When the (110) surface of Ag2AlHf2ScSe8 [P2221, no. 17] (slab: large) is calculated with the study of adsorption in HSE06 (starting from r2SCAN's structures), the adsorption energy of CO by HSE06 is -0.61 eV.